DFT results

- KBe2(BO3)F2 (R32): the Bethe-Salpeter equation for an X-ray absorption spectrum (on r2SCAN's bands) BSE absorption cross-section at the first Be K-edge peak 10.8 Mb